formula  symmetry  case  method  work function φ [eV]
(221) Al<sub>2</sub>LiSc surface  P4/mmm, tetragonal  -  r2SCAN+rVV10  2.8
(100) Ir<sub>6</sub>MnW surface  P4/mmm, tetragonal  top layer MnIr, then 2 Ir  DFT-r2SCAN  4.3